Computed values

Crystal & Space group & Case & Theory & Result \\
\hline
CoNi$_4$Cu$_3$ & P3m1 & cell parameters taken from CoAg$_4$Cu$_3$ & PBEsol+DMFT & electronic specific-heat coefficient γ 96.64 mJ/(mol K²) \\
Au$_4$GaSn$_2$Sb & P2/m & - & r2SCAN meta-GGA & energy above the convex hull 66 meV/atom; atomization energy per atom 3.27 eV atom⁻¹; DOS(E$_F$) 0.44 per eV per atom; band value of the electronic specific heat coefficient 8.32 mJ/(mol K²); density 11.43 g cm⁻³; formation energy with SOC -0.067 eV atom⁻¹ \\
Y$_2$RuAu & P4/mmm & - & r2SCAN meta-GGA & energy above the convex hull 67 meV/atom; atomization energy per atom 5.09 eV atom⁻¹; DOS(E$_F$) 0.51 per eV per atom; band value of the electronic specific heat coefficient 4.76 mJ/(mol K²); density 9.31 g cm⁻³; formation energy with SOC -0.618 eV atom⁻¹ \\
HfZr$_3$Zn$_8$ & P3m1 & - & r2SCAN meta-GGA & energy above the convex hull 9 meV/atom; atomization energy per atom 3.28 eV atom⁻¹; DOS(E$_F$) 0.41 per eV per atom; band value of the electronic specific heat coefficient 11.6 mJ/(mol K²); density 8.20 g cm⁻³; formation energy with SOC -0.344 eV atom⁻¹ \\